C21H18Si in P-1 was studied in r2SCAN+rVV10, where its m_e* at 12° from the ab-plane normal equals 2.6 m₀, its effective electron mass along a direction 12° from [010] equals 2.9 m₀ and its effective mass m_n* for electrons 24° away from the a axis equals 8.5 m₀.

skippenite (Bi₂Se₂Te) was studied in r2SCAN with spin–orbit coupling, where its hole-band spin splitting equals 0.00 meV, its linear-in-k valence-band spin-splitting parameter equals 0.00 eV Å, its conduction-band spin splitting equals 0.00 meV and its spin-splitting strength α in the conduction band equals 0.00 eV Å.

the calcium magnesium sulfide CaMg₄S₅ in C2/m was studied in DFT-r2SCAN, where its single-crystal elastic constant C11 equals 144 GPa, its single-crystal elastic constant C12 equals 38.9 GPa, its single-crystal elastic constant C13 equals 41.5 GPa, its single-crystal elastic constant C22 equals 144 GPa, its single-crystal elastic constant C23 equals 40.4 GPa and its single-crystal elastic constant C33 equals 138 GPa.

the manganese gallium fluoride MnGa₂F₆ in C2/c was studied in r2SCAN+U, where its distance to the convex hull equals 30 meV per atom and its mass density equals 3.81 g/cm3.

Within r2SCAN+U, the lanthanum manganese gallium oxide LaMn₃Ga₄O₁₂ in Im3̄ is found to have an occupation n_4s per Ga atom of 0.5, a barycentre of the filled part of the Ga 4s band referenced to the valence band edge E_v of -5.88 eV, an occupation n_4p per Ga atom of 0.7, a barycentre of the filled part of the Ga 4p band referenced to the valence band edge E_v of -3.73 eV, an occupation n_2p per O atom of 5.0 and a barycentre of the filled part of the O 2p band referenced to the valence band edge E_v of -2.26 eV.

Ca₃Ag₄Al₂ intermetallic in C2/m was studied in DFT-r2SCAN, where its single-crystal elastic constant C11 equals 73.4 GPa, its single-crystal elastic constant C12 equals 43.0 GPa, its single-crystal elastic constant C13 equals 38.5 GPa, its single-crystal elastic constant C22 equals 104 GPa, its single-crystal elastic constant C23 equals 32.3 GPa and its single-crystal elastic constant C33 equals 81.7 GPa.

Within r2SCAN+U shifted to the HSE06 gap, CaGeO₅V in C2/c is found to have a refractive index in the long-wavelength limit of 2.04, an electronic dielectric constant of 4.14, a refractive index n (λ = 589 nm) of 2.12, a long-wavelength birefringence of 0.282, a birefringence at a wavelength of 589 nm of 0.368 and an E_onset (direct absorption, α = 1/μm) of 2.72 eV.

Within r2SCAN+rVV10, the hafnium titanium selenide HfTiSe₄ in P2/m (remark: has imaginary modes) is found to have a largest imaginary phonon frequency of -35 cm⁻¹.

C₁₀H₁₀Cl₄OTi₂ in P2₁/c was studied in r2SCAN+rVV10, where its abs(C_Q) for O equals 2.11 MHz and its maximum oxygen nuclear quadrupole resonance (NQR) frequency equals 0.606 MHz.

Within r2SCAN0, BaMn2As2 in I4/mmm is found to have a formation energy from the elements of -1.12 eV per atom.

CaMn₂O₅S₂Sr₃ in I4̄m2 was studied in r2SCAN with spin–orbit coupling, where its MCA constant equals 0.87 MJ/m³ and its anisotropy energy E_ani equals 0.58 meV per magnetic atom.

Within DFT-r2SCAN, Y3ONTe2 in Pnma is found to have a m_e* of 0.81 m₀.

Ta5B2As in I4/mcm was studied in DFT-r2SCAN, where its absorption cross section per unit volume of a small sphere in water from 400 to 700 nm equals 13 μm²/μm³ and its absorption cross section per unit volume of a small sphere in water from 700 to 1350 nm equals 4.7 μm²/μm³.

A tantalum-on-copper substitution in BC₄CuN₄ in P4̄3m (1 in 4) was studied in GW (G0W0@r2SCAN), where its computed E_LUMO − E_HOMO equals 1.900 eV.

Within DFT-r2SCAN, Ca2InGaN2 in P4mm (at 3 GPa) (remark: without LO-TO splitting) is found to have an ω_max(Γ) of 722 cm⁻¹.

Within DFT (LDA), the yttrium scandium indium nitride YSc₂InN in P4/mmm (+1.5% uniaxial strain along [110], other dimensions held) (remark: without LO-TO splitting) is found to have an ω_max(Γ) of 499 cm⁻¹.

Ni8Sb in I4/mmm was studied in DFT-r2SCAN, where its magnetisation μ_0M equals 0.43 T and its spin polarization at E_F equals -63 %.

AlS₉SbY₄ in Aea2 was studied in DFT-r2SCAN, where its zz component of the Al electric-field-gradient tensor in its principal axis system equals -0.72 ×10²¹ V/m², its η of the EFG at Al equals 0.67, its abs(C_Q) for Al equals 2.56 MHz, its maximum aluminum nuclear quadrupole resonance (NQR) frequency equals 0.717 MHz, its zz component of the Sb electric-field-gradient tensor in its principal axis system equals -25.8 ×10²¹ V/m² and its η of the EFG at Sb equals 0.65.

YAg intermetallic in Pnma was studied in DFT-r2SCAN, where its occupation n_4d per Y atom equals 2.1, its barycentre of the filled part of the Y 4d band referenced to the Fermi energy equals -1.78 eV, its occupation n_4d per Ag atom equals 9.7 and its barycentre of the filled part of the Ag 4d band referenced to the Fermi energy equals -5.43 eV.

The (110) surface of Hf4IrAu in P4/mmm (9.1 Å film) was studied in DFT-HSE06, where its workfunction equals 3.95 eV.

Within r2SCAN+rVV10, tetragonal In(110)/orthorhombic AlTaO₄(010) is found to have a closest atomic contact across the interface of 2.58 angstrom and a dipole potential step across the interface of 0.14 eV.

Ba₂Ag₃GaAl₄ intermetallic in P4̄m2 was studied in DFT-r2SCAN, where its formation energy from the elements equals -0.26 eV per atom.

The (101) face of Ti₂Ir intermetallic in I4/mmm (Ti-terminated, with Ir beneath) was studied in DFT-r2SCAN, where its workfunction equals 3.27 eV.

Within r2SCAN+rVV10, B2 CsI (at 300 K) is found to have a size of cubic forces relative to harmonic forces in per cent for classical thermal motion of 29, a 100 × τ_4ph⁻¹/τ_total⁻¹ for heat-carrying modes of 38 and a coherence contribution to lattice thermal conductivity in percent of 3.